Calculated properties

Formula, Space group, System, Functional, Remark, Result, experiment
In₂FeO₄, I4₁/amd, -, r2SCAN+U, -, distance to the next valence band of its spin 1.47 eV, -
hexagonal CdSe, -, -, HSE06+D3, -, highest phonon at Γ with LO-TO splitting 215 cm⁻¹, zone-centre LO phonon 210 cm⁻¹
Si₂GeSSe₅, P3m1, -, r2SCAN, doubtful: it includes the strain energy of another functional's geometry, energy of formation -0.31 eV/atom, -
CuNi₆Zr₂, C2/m, -, isotropic Eliashberg theory in r2SCAN, -, "superconducting temperature by isotropic Eliashberg theory in r2SCAN, with any correction for spin-orbit coupling 0.0 K", -
SnNi₆Co, P6̄m2, -, r2SCAN, -, plasma frequency 4.23 eV; rms Fermi velocity 2.71 ×10⁵ m/s; resistivity times mean free path 11.3 ×10⁻¹⁶ Ω m²; lowest plasma frequency 3.90 eV; highest plasma frequency 4.81 eV; resistivity times mean free path along best axis 9.70 ×10⁻¹⁶ Ω m², -
CuZn (110) on top of Hf-terminated SrHfO₃ (101), -, -, r2SCAN+rVV10, this method failed a lab check: a work of adhesion's change between two substrates, work of separation 1.13 J/m²; work of adhesion (at most twice the metal's surface energy) 1.13 J/m²; contact angle 107 degrees, -
InHg₁₀Ba₃, Immm, -, r2SCAN, -, states at the Fermi level per eV per atom of its element (Ba 5d) 0.82; states at the Fermi level per eV per atom of its element (Hg 5d) 0.010; states at the Fermi level per eV per atom of its element (In 5s) 0.078; states at the Fermi level per eV per atom of its element (In 5p) 0.58, -
In₄AuPtSr₂, Amm2, -, r2SCAN, -, plasma frequency 4.36 eV; rms Fermi velocity 6.86 ×10⁵ m/s; resistivity times mean free path 19.0 ×10⁻¹⁶ Ω m²; lowest plasma frequency 3.74 eV; highest plasma frequency 4.72 eV; resistivity times mean free path along best axis 17.3 ×10⁻¹⁶ Ω m², -
GaAg₂Ca (101̄0) surface, R3̄m, 3.9 Å slab, r2SCAN+D3(BJ), -, surface energy 1.06 J/m2, -
ordered GeSe₀.₇₅S₀.₂₅, P1̄, -, r2SCAN+rVV10, -, energy of formation -0.23 eV/atom, -
CuPd₇, Fm3̄m, "neutral vacancy on the palladium sublattice (VPd) (next to 12 Pd), 32-atom supercell, Pd-rich conditions", TM, doubtful: it includes the strain energy of another functional's geometry, defect formation energy 1.71 eV, -
ZrPu₂Cs₃Se₆, C2/m, -, r2SCAN+rVV10, -, net moment 0.92 μB/atom, -
Y2Rh2Si3, Cmcm, -, r2SCAN, -, bulk modulus 137 GPa, -
Zn₆AuTi, P4/mmm, -, r2SCAN, -, resistivity times mean free path along worst axis 22.0 ×10⁻¹⁶ Ω m², -
Al₂BeSiN₄, Pmn2₁, -, r2SCAN, -, shear modulus 149 GPa; Young's modulus 364 GPa, -
F-43m CuBr(110) on P-4m2 AlGaAs2(100) [zincblende (110)], -, -, r2SCAN+rVV10 with dielectric-dependent hybrid r2SCAN band edges, not checked against measurements, valence offset (film less substrate) -0.86 eV; conduction offset (film less substrate) -0.04 eV, -
CaGa2Al2, I4/mmm, -, r2SCAN, -, absorption of a small sphere in water (400 to 700 nm) 9.2 μm²/μm³; absorption of a small sphere in water (700 to 1350 nm) 5.9 μm²/μm³, -
C4H16B10, C2/c, -, r2SCAN+rVV10, -, "electrons per atom (filled shells, C 2p) 3.3; band centre from the valence band top (filled shells, C 2p) -3.19 eV; electrons per atom (filled shells, H 1s) 0.9; band centre from the valence band top (filled shells, H 1s) -2.89 eV; electrons per atom (filled shells, B 2p) 2.3; band centre from the valence band top (filled shells, B 2p) -2.69 eV", -
Mg₆LaGe₂, P4/mmm, -, r2SCAN, -, bulk modulus 52 GPa, -
Ca₂NaCl₅, Cmcm, -, r2SCAN + SOC, -, valence spin splitting 0.00 meV; valence spin splitting coefficient α 0.00 eV Å; conduction spin splitting 0.00 meV; conduction spin splitting coefficient α 0.00 eV Å, -
Hg₃Cd₂STe₄ (0 1 0) surface, Cm, 4.5 Å slab, PBEsol, -, surface electron affinity 3.69 eV, -
V₂Zn₂BaO₈, R3̄, -, r2SCAN, -, volume 12.8 Å³/atom, -
SrAl2TiO6, R-3, on the lattice of BaAl2TiO6, vdW-DF-C09, -, calculated smallest direct gap 3.354 eV, -
TiPtP, P-62m, -, r2SCAN, -, states at the Fermi level 0.66 per eV per atom, -